Simulation summary

[PBE+D3(BJ)] hexagonal SnVS4 [P-6m2, No. 187] (remark: another spin order may be lower): total magnetic moment = 0.65 μB/formula unit
[DFT-r2SCAN] monoclinic NaLiFe2F6 [Pc, No. 7]: total magnetic moment = 0.00 μB/formula unit
[r²SCAN+D4] orthorhombic SbTeI (antimony telluroiodide) [Pnma, No. 62]: total magnetic moment = 0.00 μB/formula unit
[r²SCAN+rVV10] tetragonal Zn4Ga2Te5 [I4_1/amd, No. 141]: total magnetic moment = 0.00 μB/formula unit
[DFT-r2SCAN] orthorhombic MnSn2O5 [Cmcm, No. 63]: total magnetic moment = 0.00 μB/formula unit
[DFT-r2SCAN] rhombohedral Sm2Ga2Se [R-3m, No. 166] (remark: 4f moments left out): total magnetic moment = 0.00 μB/formula unit
[r²SCAN+rVV10] Dy3CdO2(BH4)2Br3F2 [P3] (remark: 4f moments left out): total magnetic moment = 0.00 μB/formula unit
[r²SCAN+rVV10] Zr(CO3)2 [P42/nmc]: total magnetic moment = 0.00 μB/formula unit